{"formula": "yttrium arsenate", "sg": "P2₁/c, no. 14", "case": "carriers: electrons", "xc": "HSE06", "least vertical distance from the electrons' band to the next, near its edge, in HSE06, up to 5 eV [eV]": 0.93}
{"formula": "In₄Se₃S", "sg": "R3m, no. 160", "case": "carriers: electrons", "xc": "HSE06", "least vertical distance from the electrons' band to the next, near its edge, in HSE06, up to 5 eV [eV]": 0.52}